Calculations on aluminum vanadate (AlVO$_{4}$) (space group P2/c, no. 13) with r²SCAN yield an EFG V$_{zz}$ (Al) of 0.58 ×10²¹ V/m², an asymmetry parameter η of the Al EFG tensor of 0.63, a magnitude of the Al quadrupole coupling constant of 2.06 MHz, a highest Al NQR frequency of 0.578 MHz, an EFG V$_{zz}$ (V) of 4.85 ×10²¹ V/m² and an asymmetry parameter η of the V EFG tensor of 0.67.
Calculations on interstitial Se in spinel magnesium scandium selenide (space group Fd$\bar{3}$m, no. 227) with r2SCAN with HSE06 band edges yield a FWHM at room temperature of the luminescence from electron capture by a centre of charge +1 of 0.33 eV.
With r2SCAN shifted to the HSE06 gap, we obtain for Fr$_{2}$ScF$_{5}$ (space group P4/mmm, no. 123) a static refractive index n(0) of 1.49, an optical dielectric constant of 2.22, a n at 589 nm of 1.50, an optical birefringence (λ → ∞) of 0.011, a refractive-index anisotropy at 589 nm of 0.012 and an Abbe number V$_{d}$ of 75.
Calculations on R$\bar{3}$c AlF$_{3}$(0001)/P4/mmm Ca$_{3}$BN$_{3}$(110), lattice match 2 with r2SCAN+rVV10 with HSE06 band edges yield a valence band lineup (AlF$_{3}$ measured from Ca$_{3}$BN$_{3}$) of -7.60 eV and a conduction band lineup (AlF$_{3}$ measured from Ca$_{3}$BN$_{3}$) of 1.86 eV.
With r2SCAN+rVV10 with HSE06 band edges, we obtain for Ni replacing Sb in orthorhombic BiSbSe$_{3}$ a ZPL position for electron capture by a center of charge 0 of 1.03 eV, a Franck–Condon shift for electron capture at charge 0 of 0.43 eV, an average vibrational quantum for electron capture by a centre of charge 0 of 16 meV, a lower limit of the Huang-Rhys parameter for electron capture at q = 0 of 26.9, a classical electron capture barrier ΔE$_{b}$ (initial charge 0) of 0.20 eV and a photoluminescence peak energy for radiative recombination of a conduction-band electron with the defect in charge state 0 of 0.59 eV.
With r²SCAN, we obtain for Cs2AuBi (space group Cmme) a net magnetization of 0.00 μ_B/atom.
With r2SCAN with HSE06 band edges, we obtain for Li on Mg's site in Mg2CdZnS4 (space group I-42m) a ZPL position for electron capture by a center of charge 0 of 2.60 eV, a Franck–Condon shift for electron capture at charge 0 of 0.72 eV, an average vibrational quantum for electron capture by a centre of charge 0 of 30 meV, a lower limit of the Huang-Rhys parameter for electron capture at q = 0 of 24.5, a classical electron capture barrier ΔE$_{b}$ (initial charge 0) of 1.21 eV and a photoluminescence peak energy for radiative recombination of a conduction-band electron with the defect in charge state 0 of 1.87 eV.
Calculations on Fe$_{3}$NiSb$_{12}$ (space group R$\bar{3}$, no. 148) with r²SCAN yield a worst-axis resistivity scaling figure of merit ρ$_{0}$ × λ of 277 ×10⁻¹⁶ Ω m² and a degree of spin polarization of the current of 7 %.
With HSE, we obtain for Ru4CuAl5 (space group P4/m) (remark: doubtful: it includes the strain energy of another functional's geometry) a ΔE$_{f}$ of -0.85 eV per atom.
Calculations on RuPt (space group P4/mmm, no. 123) ([100], [001] shear strain component = +5.4%) with LDA yield a calculated E$_{gap}$ of 0.00 eV.
With r²SCAN, we obtain for ZnCoSe2 (space group P-4m2) a modulus of elasticity in shear of 29 GPa and a Young's modulus of 75 GPa.
With r2SCAN with HSE06 band edges, we obtain for Sr on Mg's site in Sr2MgMoO6 (space group I4/m) (remark: further charges may be stable) a ZPL position for electron capture by a center of charge +1 of 2.56 eV, a Franck–Condon shift for electron capture at charge +1 of 1.32 eV, an average vibrational quantum for electron capture by a centre of charge +1 of 56 meV, a lower limit of the Huang-Rhys parameter for electron capture at q = +1 of 23.4, a classical electron capture barrier ΔE$_{b}$ (initial charge +1) of 0.29 eV and a photoluminescence peak energy for radiative recombination of a conduction-band electron with the defect in charge state +1 of 1.24 eV.
As measured, Mg3As2 (phase not stated) has a formation enthalpy of -371.5 kJ/mol, or -0.7701 eV/atom (298 K). Calculations on beta-magnesium arsenide with r²SCAN yield a ΔE$_{f}$ of -0.76 eV per atom.
With HSE, we obtain for Cu replacing Zn in Zr$_{3}$Pd$_{3}$Zn$_{2}$Al (space group Cm, no. 8) (on 1 of 12 sublattice sites) a density of states within about 0.4 eV of the Fermi energy of 0.521 states/eV per atom.
Calculations on Sr$_{2}$NiAgSn$_{4}$ (space group Amm2, no. 38) with r²SCAN yield a 3d orbital population per Ni atom (occupied states) of 9.0, an occupied Ni 3d band center relative to the Fermi level of -1.67 eV, a 4d orbital population per Ag atom (occupied states) of 9.8, an occupied Ag 4d band center relative to the Fermi level of -5.28 eV, a 5s orbital population per Sn atom (occupied states) of 1.5 and an occupied Sn 5s band center relative to the Fermi level of -7.42 eV.
With r²SCAN, we obtain for Rb$_{2}$ScSi$_{4}$O$_{10}$F (space group I4/m, no. 87) (at T = 300 K) a phonon frequency at which cumulative κ$_{lat}$ reaches 90% of the total of 403 cm⁻¹.